DFT results

Within r2SCAN+rVV10, the 121Sb Mössbauer effect in Sb3SeCl7 (Cm) is found to have a site-averaged isomer shift δ_IS (rel. to InSb) of -7.76 mm/s.